{"formula": "amorphous Ge–Si–As–Se (16 at.% Ge, 7 at.% Si, 9 at.% As and 68 at.% Se)", "xc": "r2SCAN+rVV10", "remark": "a learned potential made the glass; this method failed its lab check; its conductivities tend to be low", "harmonic (Allen-Feldman) thermal conductivity at 100 K [W/m·K]": 0.121, "harmonic (Allen-Feldman) thermal conductivity at 150 K [W/m·K]": 0.129, "harmonic (Allen-Feldman) thermal conductivity at 200 K [W/m·K]": 0.133, "harmonic (Allen-Feldman) thermal conductivity at 250 K [W/m·K]": 0.134, "harmonic (Allen-Feldman) thermal conductivity at 400 K [W/m·K]": 0.137, "harmonic (Allen-Feldman) thermal conductivity at 500 K [W/m·K]": 0.137}
{"formula": "full-Heusler Fe2VSi", "xc": "DFT (r2SCAN)", "incompressibility [GPa]": 209}
{"formula": "Cs2C2", "sg": "P-62m", "xc": "r2SCAN + spin-orbit coupling", "r²SCAN energy gap with spin-orbit interaction [eV]": 3.29}
{"formula": "Cu2O", "sg": "No. 74", "case": "electrons", "xc": "HSE06 + spin-orbit coupling", "Seebeck coefficient S at T = 900 K and doping concentration 1e+18 cm⁻³ [μV/K]": -378, "Seebeck coefficient S at T = 900 K and doping concentration 1e+19 cm⁻³ [μV/K]": -222, "Seebeck coefficient S at T = 900 K and doping concentration 1e+20 cm⁻³ [μV/K]": -85}
{"formula": "HfC on GaN(0001)", "xc": "DFT (r2SCAN)", "interfacial energy σ [J/m²]": -1.32}
{"formula": "RbGaThBr6", "sg": "P-31c", "xc": "r2SCAN + spin-orbit coupling", "SOC-induced valence-band spin splitting [meV]": 0.00, "k-linear spin-splitting coefficient of the valence band [eV Å]": 0.00, "spin-splitting energy ΔE (CB) [meV]": 0.00, "k-linear conduction-band spin-splitting coefficient [eV Å]": 0.00}
{"formula": "C15H12N2O2S", "sg": "P21", "xc": "r2SCAN+rVV10 shifted to the HSE06 gap", "index of refraction at 589 nm almost perpendicular to the ab-plane": 1.77, "index of refraction for b-polarized light (589 nm)": 1.87, "real part of the refractive index at 589 nm with the electric field 5° off the a axis": 2.10}
{"formula": "NiRh2Zn4", "sg": "No. 139", "xc": "DFT (r2SCAN)", "resistivity–mean free path product along the worst axis [×10⁻¹⁶ Ω m²]": 28.7}
{"formula": "HfO2", "sg": "Pca21", "case": "F on O's site next to a vacancy of O", "xc": "hybrid DFT (HSE06)", "ε(3+/2+) − Ev [eV]": 3.61, "Ec − ε(3+/2+) [eV]": 2.47, "ε(2+/+) − Ev [eV]": 3.74, "Ec − ε(2+/+) [eV]": 2.35, "ε(+/0) − Ev [eV]": 5.08, "Ec − ε(+/0) [eV]": 1.01}
{"formula": "Nd2Zn6Ge3", "sg": "P-62m", "xc": "DFT (r2SCAN)", "lightness (L*)": 82, "a* (CIELAB colour)": -2, "CIELAB b* (+ yellow, − blue)": 0.00, "CIELAB chroma": 2}
{"formula": "AgIn12Bi6(0001) surface", "sg": "No. 148", "case": "9.2 Å thick film", "xc": "DFT (PBEsol)", "remark": "doubtful: the cells may differ in a second way, such as a distortion that only some of them made, so their differences needn't come from the stated change", "average distance from each atom to its closest neighbor [Å]": 3.011, "minimum interatomic distance [Å]": 2.924}
{"formula": "Cmcm Sr3Sn2O7(100) on Fd-3m Ge(100)", "xc": "r2SCAN+rVV10 with HSE06 band edges", "VBO (Sr3Sn2O7 − Ge) [eV]": -4.27, "CBO (Sr3Sn2O7 − Ge) [eV]": -0.811}
{"formula": "Bi2FeInO6", "sg": "No. 146", "xc": "hybrid DFT (HSE06)", "max abs(m) in Fe atomic spheres [Bohr magnetons]": 4.00, "max abs(m) in O atomic spheres [Bohr magnetons]": 0.12}
{"formula": "RuO2", "sg": "P42/mnm", "xc": "hybrid DFT (HSE06)", "remark": "without LO-TO splitting", "highest Γ-point phonon frequency [cm⁻¹]": 716, "observed": "highest zone-centre phonon 716 cm⁻¹ (rutile, single crystal, B2g, highest of Raman-active modes only, Raman scattering)"}
{"formula": "VNi3(100) surface", "sg": "No. 59", "case": "8.1 Å thick film", "xc": "HSE12", "remark": "doubtful: it includes the strain energy of another functional's geometry", "surface formation energy [J/m²]": 2.38}
{"formula": "CdGa4As4S", "sg": "No. 160", "xc": "DFT (r2SCAN)", "volume [Å³/atom]": 23.2}
{"formula": "Y2Zr2Zn3Cd", "sg": "No. 107", "xc": "PET-MAD-S 1.6 (machine-learned potential)", "volume [Å³/atom]": 21.3}
{"formula": "TlCr3V2S8", "sg": "No. 8", "xc": "hybrid DFT (HSE06)", "calculated minimum direct band gap [eV]": 1.79, "calculated band gap in the presence of spin-orbit coupling [eV]": 1.65}
{"formula": "UFeGa5", "sg": "No. 123", "xc": "AM05", "remark": "doubtful: it includes the strain energy of another functional's geometry", "enthalpy of formation [eV atom⁻¹]": -0.28}
{"formula": "La2MgZnS5", "sg": "Cmc21", "xc": "r2SCAN + spin-orbit coupling", "Seebeck coefficient S of the undoped material at 900 K [μV/K]": -314}
{"formula": "SnS", "sg": "No. 225", "case": "constrained to the ZnS lattice", "xc": "hybrid DFT (HSE06)", "remark": "without LO-TO splitting", "highest Γ-point phonon frequency [cm⁻¹]": 250}
{"formula": "BaRuIrGe2", "sg": "I-4m2", "xc": "DFT (r2SCAN)", "avg. Bader charge (Ba) [e]": 1.30, "avg. Bader charge (Ru) [e]": -0.37, "avg. Bader charge (Ir) [e]": -0.91, "avg. Bader charge (Ge) [e]": -0.01}
{"formula": "BaSrCa2", "sg": "No. 8", "xc": "DFT (r2SCAN)", "E_coh [eV atom⁻¹]": 1.96, "crystallographic density Dx [g cm⁻³]": 2.45}
{"formula": "BeFe2PaO6", "sg": "No. 1", "xc": "r2SCAN+U", "valence-band separation Ev1 − Ev2 within the VBM spin channel [eV]": 1.12}
{"formula": "Mg5ZnTe6", "sg": "No. 162", "case": "uniaxial strain ∥ [0001]: +2%", "xc": "DFT (r2SCAN)", "volume [Å³/atom]": 26.2}
{"formula": "Ca2ZnAsN", "sg": "No. 11", "xc": "DFT (r2SCAN)", "minimum Zn–N interatomic distance [Å]": 1.90, "minimum Ca–N interatomic distance [Å]": 2.31, "minimum Zn–As interatomic distance [Å]": 2.40}
{"formula": "Ge2Ta2O7", "sg": "No. 36", "xc": "DFT (r2SCAN)", "remark": "has imaginary modes", "ε_inf": 5.30, "optical index n": 2.30, "Δn": 0.059, "sub-gap reflectivity R": 0.156, "electronic polarizability volume [Å³ per formula unit]": 20.4, "ωLO,max [cm⁻¹]": 908}
{"formula": "Ga2Al2GeO8", "sg": "No. 12", "xc": "hybrid DFT (HSE06)", "calculated electronic band gap [eV]": 4.97}
{"formula": "amorphous C:H (46 at.% H, mass density 2.159 g cm⁻³)", "xc": "r2SCAN+rVV10", "remark": "a learned potential made the glass", "Young's modulus of elasticity [GPa]": 240.886, "mean coordination number": 3.641, "average distance between bonded atoms [Å]": 1.491, "formation energy E_f [eV atom⁻¹]": 0.165, "hydrostatic pressure P [GPa]": 21.295}
{"formula": "low quartz (SiO2)", "case": "point defect As_Si", "xc": "hybrid DFT (HSE06)", "metastable ε(+/0) − Ev [eV]": 4.45, "metastable Ec − ε(+/0) [eV]": 3.34, "metastable ε(0/−) − Ev [eV]": 4.33, "metastable Ec − ε(0/−) [eV]": 3.45}
{"formula": "RbCu2MnCl8", "sg": "No. 2", "xc": "hybrid DFT (HSE06)", "max abs(m) in Mn atomic spheres [Bohr magnetons]": 3.73, "max abs(m) in Cu atomic spheres [Bohr magnetons]": 0.68, "max abs(m) in Cl atomic spheres [Bohr magnetons]": 0.14}
{"formula": "NaNd2RuO6", "sg": "No. 14", "xc": "DFT (r2SCAN)", "Nd 5d electron count per atom (filled states)": 1.2, "centre of gravity of the occupied Nd 5d states with respect to the top of the valence band [eV]": -3.03, "Ru 4d electron count per atom (filled states)": 5.5, "centre of gravity of the occupied Ru 4d states with respect to the top of the valence band [eV]": -4.12, "O 2p electron count per atom (filled states)": 4.9, "centre of gravity of the occupied O 2p states with respect to the top of the valence band [eV]": -2.50}